Simulation summary

Within our DFT code (LDA), Sb in Ge(001) at −3.9% strain under H at Δμ = −0.34 eV is found to have a surface energy (E_surf) of 0.721 J/m2, a threshold chemical potential for clearing of -0.653 eV, a distance to the nearest phase boundary of 0.26 eV and a segregation energy E_seg of -1.43 eV.

Within r2SCAN, Bi in Si(001) under −1% strain exposed to Br at Δμ_Br = −0.45 eV is found to have a surface energy (E_surf) of 0.796 J/m2, a threshold chemical potential for clearing of -1.06 eV, a distance to the nearest phase boundary of 0.59 eV and a segregation energy E_seg of -2.38 eV.

Within VASP (PBE), Si in Ge(001) under +3% strain exposed to I at Δμ_I = −0.05 eV is found to have a surface energy (E_surf) of 0.349 J/m2, a threshold chemical potential for clearing of -0.610 eV, a distance to the nearest phase boundary of 0.44 eV and a segregation energy E_seg of -0.101 eV.

Within r2SCAN, for its lowest face, scheelite-type yttrium vanadate is found to have a specific surface energy of 0.84 J/m2 and an ionization potential of the surface of 7.57 eV.